DFT results

tetragonal W4VNb5 (P4/mmm, No. 123); DFT (r2SCAN); PDOS(EF) of niobium 4d orbitals per eV per atom of Nb 0.61; PDOS(EF) of vanadium 3d orbitals per eV per atom of V 1.22; PDOS(EF) of tungsten 5d orbitals per eV per atom of W 0.58